crystal	symmetry	method	remark	energy of formation [eV/atom]	measured
Ir1 Re1 Sc1 Ta1	#216	r2SCAN	-	-0.6	-
Fe8Si3O16	P1	r2SCAN+U	-	-2.1	-
C	Fmmm	r2SCAN+D3	-	0.0	C (diamond, Fd-3m): formation enthalpy 1.897 kJ/mol, or 0.01966 eV/atom (298 K, from graphite)
NaAlSe2	I4/mcm	HSEsol	-	-1.2	-
ZrSiC2	R3m	PBE	doubtful: it includes the strain energy of another functional's geometry	0.3	-
I1 O1 Tb1	#129	r2SCAN+rVV10	-	-3.1	-
Li2 Mg1 O2	#60	r2SCAN	-	-2.2	-
thallium(I) metavanadate	#57	r2SCAN	-	-2.1	-
Na3 O3 S1 V1	#161	r2SCAN	-	-2.1	-
Cl4 H2 Zn3	#5	r2SCAN	-	-0.9	-
Al2 O7 Rb2 Sb2	#164	r2SCAN	-	-2.3	-
Co9 Fe4	#166	PBE	-	0.1	-
ordered AsSe0.5S0.5	#15	r2SCAN+rVV10	-	-0.1	-
Ag1 Cu1 O1	#67	PBEsol	-	-0.3	-
Ga1 Ni1 Zn5	#12	r2SCAN	-	0.0	-
Cu1 Ni2 Si1	#225	r2SCAN	-	-0.3	-